germanium-antimony-tellurium glass (31 at.% Ge, 11 at.% Sb and 58 at.% Te) by r2SCAN+rVV10 (remark: a learned potential made the glass) -> density 5.646 g/cm3, Young's modulus of elasticity 25.200 GPa, average CN 2.838, mean bond distance 2.769 angstrom, formation energy E_f 0.039 eV atom⁻¹